Simulation summary

Within DFT-r2SCAN, GaIr₅ (P6₃/mcm) is found to have a volume of the unit cell of 170.6 Å³, a number of formula units Z of 2 and a volume per atom of 14.22 Å³.

Within SevenNet-l3i5 (machine-learned potential), Cd3InGaO6 (R3m) is found to have a unit cell volume (hexagonal axes, 33 atoms) of 492.9 Å³.

Ba2IrAuZn6 (Fm-3m) was studied in DFT-r2SCAN, where its cell volume (40 atoms) equals 945.2 Å³ and its volume per atom equals 23.63 Å³.

Within CHGNet 0.3.0 (machine-learned potential), MnRhP4 (P2/m) is found to have a cell volume (Z = 1) of 83.14 Å³ and a volume per atom of 13.86 Å³.

Within DFT-r2SCAN, AgNiCr₂ (P4/mmm) is found to have a conventional cell volume (4 atoms) of 56.63 Å³.

Within DFT-PBE, Pt3NiGe2Si2 (Pm) is found to have a cell volume of 123.0 Å³, a number of formula units Z of 1 and a volume per atom of 15.37 Å³.

Y6AsP5 (C2/m) was studied in DFT-r2SCAN, where its volume of the conventional unit cell equals 557.8 Å³ and its number of atoms in the cell equals 24.

Mo₃Mg₄O₁₃ (P4̄3m) was studied in DFT-PBE, where its unit cell volume (20 atoms) equals 610.2 Å³.

C15 ScIr2 (Fd-3m) was studied in DFT-r2SCAN, where its unit-cell volume equals 399.6 Å³ and its number of atoms in the cell equals 24.

ZnSb2O4 (P42/mbc) was studied in r2SCAN+rVV10, where its unit cell volume (Z = 4) equals 425.6 Å³.

Within DFT-r2SCAN, SrLaPt6P2 (P-4m2) is found to have a conventional cell volume (10 atoms) of 185.2 Å³.

Within r2SCAN+rVV10, Ta21Se4S5 (C2/m) is found to have a cell volume V (Z = 4) of 2128 Å³.

Within r2SCAN+rVV10, C₄H₇N₈NaO₃ (P1̄) is found to have a conventional cell volume (46 atoms) of 431.5 Å³.

CrAlY₂O₆ (P2₁/c) was studied in r2SCAN+U, where its unit cell volume (Z = 2) equals 211.8 Å³.

SnGe2Si5 (Pmm2) was studied in DFT-r2SCAN, where its unit cell volume equals 178.8 Å³ and its number of atoms in the cell equals 8.

La₂GeI₂ (R3̄m) was studied in rev-vdW-DF2, where its cell volume (hexagonal axes, Z = 3) equals 555.9 Å³ and its volume per atom equals 37.06 Å³.

GaAuI₄ (I4̄) was studied in optB86b-vdW, where its unit-cell volume (Z = 2) equals 447.2 Å³ and its volume per atom equals 37.27 Å³.

Mo₂TaSe₃S₃ (Cm) was studied in r2SCAN+D3(BJ), where its cell volume equals 354.5 Å³ and its number of formula units Z equals 2.

Within DFT-HSE06, In₅B₂AsSb₆ (R3m) is found to have a unit-cell volume (hexagonal axes) of 1219 Å³ and a number of formula units Z of 3.

Within DFT-r2SCAN, NaLaAuBi (F-43m) is found to have a unit cell volume (Z = 4) of 443.3 Å³ and a volume per atom of 27.71 Å³.

Within rigid-ion Morse (force field), Al₄CaBaO₈ (Pm) is found to have a unit cell volume of 155.5 Å³ and a number of atoms in the cell of 14.

Within DFT-PBEsol, Cu3Au-type MnNi₃ is found to have a cell volume V of 43.04 Å³ and a number of atoms in the cell of 4.

YSAt (P2₁/m) was studied in DFT (LDA), where its unit cell volume equals 199.0 Å³ and its number of atoms in the cell equals 6.

La2VMoN4 (P-6m2) was studied in DFT-PBE, where its unit cell volume equals 101.5 Å³, its number of atoms in the cell equals 8 and its volume per atom equals 12.69 Å³.